FeIn(BO3)2 (R-3) was studied in r²SCAN+U, where its vibrational entropy at 50 K equals 5 J/(mol K), its vibrational entropy at 100 K equals 27 J/(mol K), its vibrational entropy at 200 K equals 86 J/(mol K), its vibrational entropy at 298 K equals 141 J/(mol K), its vibrational entropy at 600 K equals 271 J/(mol K) and its vibrational entropy at 1000 K equals 385 J/(mol K).